First-principles data

BaAg2SiSe4 (I-42m); SevenNet-0 (machine-learned potential) (remark: without LO-TO splitting); highest Γ-point phonon frequency 363 1/cm
CuPt-ordered InGaSb2; HSE06; computed bandgap energy 0.16 eV [lab value: Ga0.5In0.5Sb (alloy, F-43m): band gap = 0.34 eV]
SrCaPdAu (Amm2); r2SCAN; resistivity × MFP, worst axis 29.9 ×10⁻¹⁶ Ω m²
Ag2PtF6 (R-3), shear strain of +1.5% between the [1-100] and [0001] directions; PET-MAD-S 1.6 (machine-learned potential); elastic strain energy 0.095 meV atom⁻¹; shearing stress (τ) 0.155 GPa
IGZO (P2/m), hafnium–vacancy defect pair (Hf_In–V_Ga), modeled as an ordered alloy; r2SCAN (remark: the host may rearrange around Hf_In–v_Ga(+1); Hf_In–v_Ga can rearrange into a lower defect); metastable (+1/0) CTL above the VBM 0.07 eV
SrBiO(BO3) (P2_1/c); r2SCAN; energy spacing of the two uppermost valence bands 0.00 eV
Ag4Zn4Ga (I4/mmm); r2SCAN; free-carrier plasma energy without interband screening 7.93 eV; lowest bare plasma energy over all polarisations 7.29 eV; lowest-energy plasmon 9.74 eV; Q_LSP (−ε′/ε″) at 633 nm 1.3; solar energy absorption of an opaque layer 19 %; VLT (10 nm film) 20 %
Y3IrSn2 (Pnma); r2SCAN; computed fundamental gap including spin–orbit effects 0.00 eV
strontium zinc tantalate (P-3m1), mobile electrons; r2SCAN+SOC; peak thermoelectric power factor per relaxation time at 300 K for a thermopower magnitude of 100 μV/K or more 3.8 ×10¹⁰ W/(m K² s)
magnesium sulfate (I-4), ε = +1% along [001], all other strain components zero; PET-OMat-S (machine-learned potential); elastic strain energy 0.151 meV atom⁻¹; σ (uniaxial, tension positive) 0.276 GPa
SrLaO2(O2) (Cm), (010) facet; r2SCAN; surface energy γ 0.75 J/m2
anti-Th3P4-type Yb4As3; r2SCAN; occupation n_5d per Yb atom 1.7; occupation n_4f per Yb atom 13.7; centroid of the occupied Yb 4f PDOS (EF = 0) -0.48 eV; occupation n_4s per As atom 1.3; centroid of the occupied As 4s PDOS (EF = 0) -10.69 eV; occupation n_4p per As atom 3.8